First-principles data

formula  symmetry  case  functional  p-type Seebeck coefficient S (CRTA, p = 10²⁰ cm⁻³, T = 300 K) [μV K⁻¹]  conductivity effective mass at a hole concentration of 10²⁰ cm⁻³ and 300 K [m0]  Fermi surface complexity factor at 300 K for a hole concentration of 10²⁰ cm⁻³  peak thermoelectric power factor (PF) for holes at 300 K with a constant relaxation time of 10 fs [μW/(cm K²)]  peak thermoelectric power factor (PF) for holes along the most favourable axis at 300 K with a constant relaxation time of 10 fs [μW/(cm K²)]  p-type PF_best/PF_worst at 300 K and the optimal doping for the best axis
Ba3SiO  I4/mcm  temperature: 300, bands: hse06, doping: 20  Boltzmann transport at a constant relaxation time (r²SCAN's bands fitted to HSE06's, with spin-orbit coupling)  113  0.39  3.5  9.5  11.0  1.3